Computed values

compound  symmetry  theory  result
La2Rh3Ni  R-3m  DFT-PBEsol  bulk modulus B<sub>0</sub> 146 GPa
BiZnCa<sub>2</sub>As  P2<sub>1</sub>/m  r²SCAN shifted to the HSE06 gap with spin–orbit coupling  calculated energy difference ΔE (absorption onset minus band gap) 0.17 eV; direct absorption edge (α = 10 μm⁻¹) 1.62 eV; α<sub>dir</sub>(589 nm) 32 per μm; ideal solar cell efficiency for a 0.5 μm thick absorber with direct absorption only 15.9 %
MoWLa<sub>2</sub>C<sub>3</sub>  Cm  DFT-r2SCAN  optical absorption per unit volume of a small spherical particle in water between 400 and 700 nm 17 μm²/μm³; optical absorption per unit volume of a small spherical particle in water between 700 and 1350 nm 5.6 μm²/μm³
Mg2MnSbO6  P21/m  DFT-HSE06  calculated min. direct gap 2.71 eV; calculated energy gap including spin-orbit interaction 2.51 eV